Calculated properties

Calculations on Ga4GeSb2S (I-42m) with HSE yield a calculated minimum direct energy gap of 0.77 eV and a calculated band-gap energy (incl. SOC) of 0.59 eV.